PET-MAD-S 1.6 (machine-learned potential) run on Zr4Mo2CN (P-3m1) finished: unit cell volume (Z = 1) = 130.4 Å³
r²SCAN+rVV10 run on HgInGa3As4S (R3m) finished: unit cell volume (hexagonal axes, Z = 3) = 725.1 Å³